r2SCAN meta-GGA run on Ga7P2N2Sb3 [R3m, rhombohedral] finished: volume of the conventional unit cell (hexagonal axes) = 884.7 Å³, number of atoms in the cell = 42
DFT-LDA run on LaCu2 [P6/mmm, hexagonal] finished: volume of the conventional unit cell (Z = 1) = 57.33 Å³, volume per atom = 19.11 Å³
DFT (PBEsol) run on IrPt [R-3m, rhombohedral] finished: cell volume (hexagonal axes, Z = 6) = 174.7 Å³
N12 run on BaSrGe4Sb4 [P2/m, monoclinic] finished: cell volume V = 282.4 Å³, number of formula units Z = 1
r2SCAN meta-GGA run on ThSe [Cmcm] finished: unit cell volume = 202.7 Å³, number of atoms in the cell = 8
r2SCAN+D3(BJ) run on CoAsO4 [C2/m, monoclinic] finished: cell volume V = 123.5 Å³, number of formula units Z = 2
r2SCAN+rVV10 run on Sr4AsS2 [Cmmm, orthorhombic] finished: unit cell volume = 460.2 Å³, number of atoms in the cell = 14, volume per atom = 32.87 Å³
DFT (PBEsol) run on LaCe2Ir9 [R3m] finished: cell volume V (hexagonal axes) = 636.2 Å³, number of atoms in the cell = 36, volume per atom = 17.67 Å³
r2SCAN meta-GGA run on AgInSn [F-43m, cubic] finished: unit cell volume (12 atoms) = 296.0 Å³, volume per atom = 24.66 Å³
vdW-DF3-opt1 run on TeAsI [C2/m] finished: unit-cell volume (Z = 4) = 374.7 Å³
r2SCAN+rVV10 run on LiCu3SiS4 [Pnma, orthorhombic] finished: cell volume V = 583.9 Å³, number of formula units Z = 4
optB86b-vdW run on Li2Cu2TiS4 [I-42m, tetragonal] finished: unit-cell volume (Z = 2) = 337.8 Å³
PET-MAD-S 1.6 (machine-learned potential) run on sodium bismuth sulfide [R-3m, rhombohedral] finished: cell volume (hexagonal axes, 12 atoms) = 287.8 Å³
PBE+D4 run on BiSbTe3 [P2/m] finished: unit-cell volume (10 atoms) = 330.2 Å³
r2SCAN meta-GGA run on Cu2(PO4)Cl [P21/c] finished: volume of the conventional unit cell = 431.4 Å³, number of formula units Z = 4
r2SCAN+rVV10 run on PrGaTe2 [Cmcm, orthorhombic] finished: unit cell volume = 513.0 Å³, number of atoms in the cell = 16, volume per atom = 32.06 Å³